Computed values

Task: estimate the MACE-MPA-0 (machine-learned potential) result for Ti2Nb3CrN6 (P3m1, #156).
Answer: unit cell volume 120.5 Å³, number of formula units Z 1 and volume per atom 10.05 Å³

Q: What does r2SCAN+rVV10 give for ZrAsS (P4/nmm, #129)?
A: The unit cell volume (6 atoms) is 109.4 Å³ and the volume per atom is 18.23 Å³.